First-principles data

Calculations on CsLi2(OH)3 (space group P21/m) with PET-MAD corrected by r2SCAN, by classical dynamics (remark: an upper limit) yield a log10 of Li's tracer diffusion coefficient (or its upper limit) at 600 K with 2% of its sites empty, in dynamics under a potential corrected by DFT of -6.96 cm²/s and a log ionic conductivity of Li (or its upper limit) at 600 K with 2% of its sites empty of -2.24 log₁₀ of S/cm.